Simulation summary

PBEsol predicts that SnPb3Ge8 (Cm) has a Sn–neighbour distance averaged over the 4 closest atoms of 2.783 angstrom and a Pb–neighbour distance averaged over the 4 closest atoms of 2.836 angstrom.